| Compound | Symmetry | Theory | Result |
|---|---|---|---|
| YGaSi | Imma | r²SCAN | energy above the convex hull 0.0 meV/atom; cohesive energy (E_coh) 4.61 eV per atom; density of states at the Fermi energy 0.17 per eV per atom; unrenormalised electronic heat capacity coefficient 1.20 mJ/(mol K²); theoretical density 5.22 g/cm^3 |
| CeMn2Si2 | I4/mmm | r²SCAN | energy above the convex hull 0.0 meV/atom; cohesive energy (E_coh) 4.56 eV per atom; density of states at the Fermi energy 0.81 per eV per atom; unrenormalised electronic heat capacity coefficient 9.60 mJ/(mol K²); theoretical density 5.71 g/cm^3 |
| V5AlC2 | Immm | r²SCAN | energy above the convex hull 90 meV/atom; cohesive energy (E_coh) 5.71 eV per atom; density of states at the Fermi energy 0.47 per eV per atom; unrenormalised electronic heat capacity coefficient 8.80 mJ/(mol K²); theoretical density 5.55 g/cm^3 |
| Sc3Zr3MnSb2 | P-62m | r²SCAN | energy above the convex hull 43 meV/atom; cohesive energy (E_coh) 4.73 eV per atom; density of states at the Fermi energy 0.90 per eV per atom; unrenormalised electronic heat capacity coefficient 19.08 mJ/(mol K²); theoretical density 5.79 g/cm^3; ΔHf (incl. SOC) -0.566 eV per atom |
| La2MnCuAs2O2 | P-4m2 | r²SCAN | energy above the convex hull 0.0 meV/atom; cohesive energy (E_coh) 5.37 eV per atom; density of states at the Fermi energy 0.23 per eV per atom; unrenormalised electronic heat capacity coefficient 4.40 mJ/(mol K²); theoretical density 6.43 g/cm^3 |
| Cr5Fe | Cmmm | r²SCAN | energy above the convex hull 144 meV/atom; cohesive energy (E_coh) 3.54 eV per atom; density of states at the Fermi energy 0.18 per eV per atom; unrenormalised electronic heat capacity coefficient 2.52 mJ/(mol K²); theoretical density 6.99 g/cm^3 |
| CaCo6Sb4 | P-6m2 | r²SCAN | energy above the convex hull 241 meV/atom; cohesive energy (E_coh) 3.70 eV per atom; density of states at the Fermi energy 0.37 per eV per atom; unrenormalised electronic heat capacity coefficient 9.5 mJ/(mol K²); theoretical density 8.09 g/cm^3; ΔHf (incl. SOC) -0.008 eV per atom |
| BaMg2PtZn | I4mm | r²SCAN | energy above the convex hull 53 meV/atom; cohesive energy (E_coh) 3.02 eV per atom; density of states at the Fermi energy 0.50 per eV per atom; unrenormalised electronic heat capacity coefficient 5.85 mJ/(mol K²); theoretical density 6.11 g/cm^3; ΔHf (incl. SOC) -0.479 eV per atom |
| Sc8GaS4 | I4/m | r²SCAN | energy above the convex hull 110 meV/atom; cohesive energy (E_coh) 4.94 eV per atom; density of states at the Fermi energy 0.46 per eV per atom; unrenormalised electronic heat capacity coefficient 14.2 mJ/(mol K²); theoretical density 3.55 g/cm^3 |
| Zr3Ga | I4/mmm | r²SCAN | energy above the convex hull 80 meV/atom; cohesive energy (E_coh) 5.29 eV per atom; density of states at the Fermi energy 0.83 per eV per atom; unrenormalised electronic heat capacity coefficient 7.84 mJ/(mol K²); theoretical density 6.86 g/cm^3 |
| CaHfCu4Al2 | P-6m2 | r²SCAN | energy above the convex hull 50 meV/atom; cohesive energy (E_coh) 4.18 eV per atom; density of states at the Fermi energy 0.43 per eV per atom; unrenormalised electronic heat capacity coefficient 8.08 mJ/(mol K²); theoretical density 6.63 g/cm^3; ΔHf (incl. SOC) -0.280 eV per atom |
| Ba2Pd | R3m | r2SCAN+rVV10 | energy above the convex hull 0.0 meV/atom; cohesive energy (E_coh) 3.38 eV per atom; density of states at the Fermi energy 0.43 per eV per atom; unrenormalised electronic heat capacity coefficient 3.06 mJ/(mol K²); theoretical density 4.70 g/cm^3 |
| YPd4Sn | C2/m | r²SCAN | energy above the convex hull 94 meV/atom; cohesive energy (E_coh) 4.64 eV per atom; density of states at the Fermi energy 0.37 per eV per atom; unrenormalised electronic heat capacity coefficient 5.22 mJ/(mol K²); theoretical density 9.91 g/cm^3; ΔHf (incl. SOC) -0.672 eV per atom |
| As2Po | P-3m1 | r2SCAN+rVV10 | energy above the convex hull 111 meV/atom; cohesive energy (E_coh) 2.75 eV per atom; density of states at the Fermi energy 0.09 per eV per atom; unrenormalised electronic heat capacity coefficient 0.66 mJ/(mol K²); theoretical density 7.67 g/cm^3; ΔHf (incl. SOC) 0.120 eV per atom |
| BaMg3Ir | Pm-3m | r²SCAN | energy above the convex hull 20 meV/atom; cohesive energy (E_coh) 3.13 eV per atom; density of states at the Fermi energy 0.55 per eV per atom; unrenormalised electronic heat capacity coefficient 6.45 mJ/(mol K²); theoretical density 4.95 g/cm^3; ΔHf (incl. SOC) -0.258 eV per atom |
| Y2Al3 | Immm | r²SCAN | energy above the convex hull 71 meV/atom; cohesive energy (E_coh) 4.27 eV per atom; density of states at the Fermi energy 0.58 per eV per atom; unrenormalised electronic heat capacity coefficient 6.90 mJ/(mol K²); theoretical density 3.77 g/cm^3 |
| HfZr2NiCu2In3 | Amm2 | r²SCAN | energy above the convex hull 34 meV/atom; cohesive energy (E_coh) 4.51 eV per atom; density of states at the Fermi energy 0.41 per eV per atom; unrenormalised electronic heat capacity coefficient 8.73 mJ/(mol K²); theoretical density 9.11 g/cm^3; ΔHf (incl. SOC) -0.359 eV per atom |
| Ti3NiIr2Zn2Al | Amm2 | r²SCAN | energy above the convex hull 30 meV/atom; cohesive energy (E_coh) 5.06 eV per atom; density of states at the Fermi energy 0.65 per eV per atom; unrenormalised electronic heat capacity coefficient 13.86 mJ/(mol K²); theoretical density 9.50 g/cm^3; ΔHf (incl. SOC) -0.671 eV per atom |
| WRu2Be | Fm-3m | r²SCAN | energy above the convex hull 0.0 meV/atom; cohesive energy (E_coh) 6.33 eV per atom; density of states at the Fermi energy 0.10 per eV per atom; unrenormalised electronic heat capacity coefficient 0.96 mJ/(mol K²); theoretical density 12.49 g/cm^3; ΔHf (incl. SOC) -0.237 eV per atom |
| Cr3NiP2 | Pmc2_1 | r²SCAN | energy above the convex hull 34 meV/atom; cohesive energy (E_coh) 4.12 eV per atom; density of states at the Fermi energy 0.49 per eV per atom; unrenormalised electronic heat capacity coefficient 6.90 mJ/(mol K²); theoretical density 6.24 g/cm^3 |
| Zr2VIr3 | P6_3/mmc | r²SCAN | energy above the convex hull 0.0 meV/atom; cohesive energy (E_coh) 7.10 eV per atom; density of states at the Fermi energy 0.96 per eV per atom; unrenormalised electronic heat capacity coefficient 13.56 mJ/(mol K²); theoretical density 13.55 g/cm^3; ΔHf (incl. SOC) -0.875 eV per atom |
| SrScRh4 | F-43m | r²SCAN | energy above the convex hull 90 meV/atom; cohesive energy (E_coh) 5.04 eV per atom; density of states at the Fermi energy 0.67 per eV per atom; unrenormalised electronic heat capacity coefficient 9.48 mJ/(mol K²); theoretical density 8.60 g/cm^3 |
| Tb2Nb3Ge4 | Pnma | r²SCAN | energy above the convex hull 0.0 meV/atom; density of states at the Fermi energy 0.32 per eV per atom; unrenormalised electronic heat capacity coefficient 6.84 mJ/(mol K²); theoretical density 8.65 g/cm^3 |
| Hf2Ni2Pd | P4/mbm | r²SCAN | energy above the convex hull 10 meV/atom; cohesive energy (E_coh) 5.82 eV per atom; density of states at the Fermi energy 0.61 per eV per atom; unrenormalised electronic heat capacity coefficient 7.15 mJ/(mol K²); theoretical density 12.44 g/cm^3; ΔHf (incl. SOC) -0.598 eV per atom |